Calculated properties

r2SCAN0 gives orthorhombic zirconium tin sulfide ZrSnS₃ (Pnma, #62) (remark: the highest of several in any direction) a LO phonon at Γ of 350 cm⁻¹.